r²SCAN gives rhombohedral Pt2CuAg in R3m an E_hull of 8 meV per atom, a cohesive energy of the solid of 4.66 eV atom⁻¹, a N(EF) of 0.39 per eV per atom, a bare Sommerfeld coefficient of 3.68 mJ/(mol K²), a density of 15.7 g/cm3 and a ΔEf with SOC of -0.113 eV atom⁻¹. GGA-PBEsol gives cubic Lu4O in Pm-3m a frequency of the lowest Γ-point optical mode (negative values denote imaginary frequencies) of 108.8 cm⁻¹, an average linear thermal expansion coefficient at room temperature of 14.30 ppm/°C, a mode-averaged Grüneisen parameter at room temperature of 1.637, a constant-pressure heat capacity (Cp) at room temperature of 125.50 J/(mol K) and an entropy at 298.15 K of 207.90 J/(mol K). PBEsol+DMFT gives tetragonal Sr2Rh4NiSb3 in P-4m2 an electronic specific-heat coefficient γ of 26.96 mJ/(mol K²). r²SCAN predicts that monoclinic Ba8PdPtAu2 in P2/m has an E_hull of 0.0 meV per atom, a cohesive energy of the solid of 3.33 eV atom⁻¹, a N(EF) of 0.56 per eV per atom, a bare Sommerfeld coefficient of 15.7 mJ/(mol K²), a density of 5.31 g/cm3 and a ΔEf with SOC of -0.567 eV atom⁻¹. r²SCAN predicts that ZrWAl in R-3m has an E_hull of 62 meV per atom, a cohesive energy of the solid of 6.06 eV atom⁻¹, a N(EF) of 0.49 per eV per atom, a bare Sommerfeld coefficient of 3.48 mJ/(mol K²), a density of 9.17 g/cm3 and a ΔEf with SOC of -0.302 eV atom⁻¹. r²SCAN+rVV10 predicts that rhombohedral NiMnTeS in R3m has a CV at 50 K of 30.0 J/(mol K), a CV at 100 K of 60.8 J/(mol K), a CV at 200 K of 85.6 J/(mol K), a CV at 298 K of 92.8 J/(mol K), a CV at 600 K of 98.0 J/(mol K) and a CV at 1000 K of 99.2 J/(mol K). r²SCAN+rVV10 predicts that rhombohedral scandium(III) iodate (Sc(IO3)3) in R-3 has a vib. entropy (50 K) of 31 J/(mol K), a vib. entropy (100 K) of 88 J/(mol K), a vib. entropy (200 K) of 200 J/(mol K), a vib. entropy (298 K) of 290 J/(mol K), a vib. entropy (600 K) of 482 J/(mol K) and a vib. entropy (1000 K) of 640 J/(mol K). r²SCAN+rVV10 predicts that rhombohedral HgIn4P4S in R3m has a CV at 50 K of 82 J/(mol K), a CV at 100 K of 140 J/(mol K), a CV at 200 K of 205 J/(mol K), a CV at 298 K of 227 J/(mol K), a CV at 600 K of 243 J/(mol K) and a CV at 1000 K of 247 J/(mol K). PBEsol+DMFT predicts that monoclinic Co2Au10InSn3 in Cm has an electronic specific-heat coefficient γ of 53.44 mJ/(mol K²). PBEsol+DMFT gives cubic Pd7Sb in Fm-3m an electronic specific-heat coefficient γ of 19.296 mJ/(mol K²). r²SCAN+rVV10 predicts that monoclinic MnSn2Te4 in C2/m has a CV at 50 K of 99.4 J/(mol K), a CV at 100 K of 147.0 J/(mol K), a CV at 200 K of 166.6 J/(mol K), a CV at 298 K of 170.8 J/(mol K), a CV at 600 K of 173.6 J/(mol K) and a CV at 1000 K of 174.3 J/(mol K). PBEsol+DMFT predicts that orthorhombic VAl in Cmmm has an electronic specific-heat coefficient γ of 4.022 mJ/(mol K²). r²SCAN+U predicts that manganese metagermanate ilmenite (MnGeO3) has a CV at 50 K of 10.0 J/(mol K), a CV at 100 K of 33.0 J/(mol K), a CV at 200 K of 71.5 J/(mol K), a CV at 298 K of 93.0 J/(mol K), a CV at 600 K of 115.0 J/(mol K) and a CV at 1000 K of 121.0 J/(mol K). r²SCAN gives tetragonal Y3MgPt12 in P4/mmm an E_hull of 7 meV per atom, a cohesive energy of the solid of 6.08 eV atom⁻¹, a N(EF) of 0.77 per eV per atom, a bare Sommerfeld coefficient of 29.1 mJ/(mol K²), a density of 16.37 g/cm3 and a ΔEf with SOC of -0.901 eV atom⁻¹. PBEsol+DMFT predicts that hexagonal niobium(IV) sulfide (NbS2) in P-6m2 has an electronic specific-heat coefficient γ of 7.821 mJ/(mol K²). Experiment gives NbS2 (2H, P63/mmc) a Sommerfeld coefficient of 18 mJ/(mol K²) (approximate value). r²SCAN gives trigonal Sc2NiPt3Ga2 in P3m1 an E_hull of 28 meV per atom, a cohesive energy of the solid of 5.41 eV atom⁻¹, a N(EF) of 0.62 per eV per atom, a bare Sommerfeld coefficient of 11.68 mJ/(mol K²), a density of 11.04 g/cm3 and a ΔEf with SOC of -0.965 eV atom⁻¹. r²SCAN, harmonic, at constant volume gives monoclinic Sr2LaSbO6 in P21/c a constant-volume heat capacity at 298 K (r2SCAN, harmonic approximation) of 205 J/(mol K). r²SCAN predicts that tetragonal ZrNbTc2 in P4/mmm has an E_hull of 0.0 meV per atom, a cohesive energy of the solid of 6.59 eV atom⁻¹, a N(EF) of 0.69 per eV per atom, a bare Sommerfeld coefficient of 6.56 mJ/(mol K²) and a density of 9.40 g/cm3. r²SCAN predicts that yttrium ruthenate pyrochlore (Y2Ru2O7) has a specific heat (300 K) of 0.439 J g⁻¹ K⁻¹ and an electronic specific heat Cel of 1 J/(mol K). r²SCAN+rVV10 gives amorphous Si0.55Y0.4B0.05O1.775 (remark: a learned potential made the glass) a phonon entropy at room temperature of 2.02 k_B per atom and a vibrational zero-point energy of 89.2 meV per atom. r²SCAN gives tetragonal CaPt2InSi in P4/nmm an E_hull of 0.0 meV per atom, a cohesive energy of the solid of 5.06 eV atom⁻¹, a N(EF) of 0.50 per eV per atom, a bare Sommerfeld coefficient of 5.90 mJ/(mol K²), a density of 9.77 g/cm3 and a ΔEf with SOC of -0.934 eV atom⁻¹. PET-OMat, harmonic, at constant volume, on a structure that the potential relaxed and DFT didn't gives tetragonal CoPb in P4/nmm a harmonic heat capacity at 298 K by a learned potential of 48.0 J/(mol K). PBEsol+DMFT gives tetragonal Y3CoZn2 in P4/mmm an electronic specific-heat coefficient γ of 18.960 mJ/(mol K²). PBEsol+DMFT gives orthorhombic ZrRuSi in Pnma an electronic specific-heat coefficient γ of 2.931 mJ/(mol K²).